compound, symmetry, theory, distance to the next valence band [eV]
Zn2SiO4-V, Imma, DFT-r2SCAN, 0.43
orthorhombic Mg2BiH, "Pnma, #62", DFT-r2SCAN, 0.00
monoclinic K2SrHfTe4, "P2/m, #10", r2SCAN+rVV10, 0.22
orthorhombic Ba3(CO3)Cl4, "Pnma, #62", DFT-r2SCAN, 0.00
K2PbSeS, P21/m, r2SCAN+rVV10, 0.52
monoclinic Au3SnP7, "P21/m, #11", DFT-r2SCAN, 0.11
monoclinic Sc2OI3, "C2/m, #12", r2SCAN+rVV10, 1.84
cubic RbLi3Zn4F12, "Im-3, #204", DFT-r2SCAN, 0.00
orthorhombic Fr2NiPo2, "Immm, #71", r2SCAN+rVV10, 0.30
monoclinic C11H9N3O2, "P21, #4", r2SCAN+rVV10, 0.00
monoclinic Ac2N2Te, "C2/c, #15", DFT-r2SCAN, 0.11
Y3SbO7, P-1, DFT-r2SCAN, 0.00
hexagonal Ca10Si3O12(SO4)3F2, "P-6, #174", DFT-r2SCAN, 0.22
tetragonal Li3AuO2, "P42/mnm, #136", DFT-r2SCAN, 0.00
orthorhombic Ag2CdSiTe2Se2, "Fmm2, #42", r2SCAN+rVV10, 0.65
monoclinic BaSr3Zr4Se12, "Pm, #6", r2SCAN+rVV10, 0.06
cubic Ba4CuNb3O12, "Im-3m, #229", DFT-r2SCAN, 0.00
trigonal SrMg2S3, "P-3m1, #164", DFT-r2SCAN, 0.13
orthorhombic CaMgSiO4, "Pnma, #62", DFT-r2SCAN, 0.00
hexagonal Cs3Rh2H9, "P63/mmc, #194", DFT-r2SCAN, 0.00
triclinic Bi3VO7, "P-1, #2", DFT-r2SCAN, 0.18
Rb3OI, P63/mmc, r2SCAN+rVV10, 0.00
Hf3ZrO8, P-1, DFT-r2SCAN, 0.14
monoclinic C8H8Br2N2O3, "Cc, #9", r2SCAN+rVV10, 0.00
RbCO2F, P21/m, DFT-r2SCAN, 0.03
rhombohedral K2TlRhBr6, "R-3, #148", r2SCAN+rVV10, 0.11
rhombohedral CaS2O6, "R3, #146", r2SCAN+rVV10, 0.33
tetragonal KMgCl2F, "P4/mmm, #123", DFT-r2SCAN, 0.15
rhombohedral Fr2NaGa3F12, "R-3m, #166", DFT-r2SCAN, 0.00
monoclinic RbNaAs2O6, "C2/c, #15", DFT-r2SCAN, 0.00
triclinic C18H30Cl2O2P2PtS2, "P-1, #2", r2SCAN+rVV10, 0.15
RbPrSeS, R3m, r2SCAN+rVV10, 0.00